DFT results

formula	symmetry	method	result
Ti2Ir2SiGe	Pmn2_1	PBEsol	conventional cell volume 175.8 Å³; number of formula units Z 2
KTb(C2O4)(SO4)·H2O	P2_1/c	r2SCAN+rVV10	conventional cell volume (Z = 4) 735.4 Å³
Ni5Pt3	R-3m	r2SCAN	conventional cell volume (hexagonal axes) 306.0 Å³; number of formula units Z 3
RuNi	P4/mmm	PBEsol	conventional cell volume (Z = 1) 23.85 Å³